Calculated properties

We ran rSCAN on InNiPtMg in F4̄3m, #216 and found that its unit-cell volume is 250.0 Å³, its number of formula units Z is 4 and its volume per atom is 15.62 Å³.
When AlGa₂BP₄ in P3m1, #156 is calculated with PET-OMat-S (machine-learned potential), the unit-cell volume (8 atoms) is 148.2 Å³.
We ran r2SCAN+rVV10 on PbK₂SeSO₈ in R3m, #160 and found that its unit-cell volume (hexagonal axes) is 556.5 Å³ and its number of formula units Z is 3.
When NbSiC2 in P3m1 is calculated with PBEsol, the unit-cell volume is 145.2 Å³ and the number of formula units Z is 3.
When BiCuTe₂ in Pnma, #62 is calculated with MACE-MPA-0 (machine-learned potential), the unit-cell volume (Z = 4) is 489.1 Å³.
We ran r2SCAN+D4 on LiPO₃ in Pbcm, #57 and found that its unit-cell volume is 220.0 Å³ and its number of atoms in the cell is 20.
We ran LDA on AlGaSb₂ in P4̄m2, #115 and found that its unit-cell volume is 112.0 Å³, its number of atoms in the cell is 4 and its volume per atom is 27.99 Å³.
We ran r2SCAN on CsAgS3 in C2/c and found that its unit-cell volume (20 atoms) is 572.1 Å³.
We ran r2SCAN on Ta₃SrO₄ in Pbcm, #57 and found that its unit-cell volume (64 atoms) is 901.8 Å³.
When sphalerite-type CdSe is calculated with r2SCAN+rVV10, the unit-cell volume (8 atoms) is 228.2 Å³.
We ran MS2 on YCrO4 in I41/amd and found that its unit-cell volume is 316.8 Å³ and its number of atoms in the cell is 24.
When GaCoCe in C2/m, #12 is calculated with r2SCAN, the unit-cell volume (12 atoms) is 217.6 Å³.
We ran PBEsol on Zn₂SiO₄ in P3̄m1, #164 and found that its unit-cell volume (14 atoms) is 148.6 Å³.
When GaFe₂Si in P4/mmm, #123 is calculated with PBEsol, the unit-cell volume is 43.50 Å³ and the number of formula units Z is 1.
We ran N12 on ZnZr₂Mg₂ in I4/mmm, #139 and found that its unit-cell volume is 199.8 Å³, its number of formula units Z is 2 and its volume per atom is 19.98 Å³.
When RhBaF₅ in P2₁2₁2₁, #19 is calculated with r2SCAN, the unit-cell volume (28 atoms) is 396.8 Å³.
When TiWSi₂ in Imm2, #44 is calculated with SevenNet-l3i5 (machine-learned potential), the unit-cell volume is 117.5 Å³ and the number of atoms in the cell is 8.
We ran r2SCAN on Ni7Ga3 in C2/m and found that its unit-cell volume (Z = 2) is 224.8 Å³.
We ran PET-OMat-S (machine-learned potential) on C14 Mn₂Sc in P6₃/mmc, #194 and found that its unit-cell volume (Z = 4) is 168.5 Å³.
We ran LDA on In₃Fe₂ in P3̄m1, #164 and found that its unit-cell volume (5 atoms) is 87.48 Å³.
We ran MACE-MPA-0 (machine-learned potential) on GaTiLa₂O₆ in P4/mmm, #123 and found that its unit-cell volume is 121.6 Å³ and its number of atoms in the cell is 10.
When SnIn₂Cu₂Sb in R3m, #160 is calculated with LDA, the unit-cell volume (hexagonal axes, Z = 3) is 374.0 Å³.
We ran PET-OMat-S (machine-learned potential) on MoZr₃Hf₂N₆ in Cm, #8 and found that its unit-cell volume is 278.1 Å³ and its number of formula units Z is 2.
When BaV₂O₈Se in Pnma, #62 is calculated with vdW-DF2, the unit-cell volume is 729.6 Å³, the number of formula units Z is 4 and the volume per atom is 15.20 Å³.
We ran r2SCAN on Cu₃Mn₂Ge in P6₃/mmc, #194 (remark: not the ground state) and found that its unit-cell volume is 162.3 Å³ and its number of formula units Z is 2.
We ran r2SCAN+rVV10 on gamma-GeSe and found that its unit-cell volume is 189.3 Å³ and its number of atoms in the cell is 8.
When InNa₅O₄ in C2/m, #12 is calculated with WC, the unit-cell volume (Z = 2) is 315.8 Å³.
When BiYTeSe in R3m, #160 is calculated with LDA, the unit-cell volume (hexagonal axes, 12 atoms) is 345.9 Å³.
We ran r2SCAN on Re₈BC in P6̄m2, #187 and found that its unit-cell volume is 129.4 Å³ and its number of atoms in the cell is 10.
We ran r2SCAN on Rh2In2Sn in P-4c2 and found that its unit-cell volume (20 atoms) is 384.0 Å³ and its volume per atom is 19.20 Å³.
We ran MACE-MPA-0 (machine-learned potential) on SnSi₃O₈ in Immm, #71 and found that its unit-cell volume is 220.9 Å³ and its number of formula units Z is 2.
We ran MACE-MPA-0 (machine-learned potential) on TiLa₂GeO₇ in Cmc2₁, #36 and found that its unit-cell volume is 568.1 Å³ and its number of formula units Z is 4.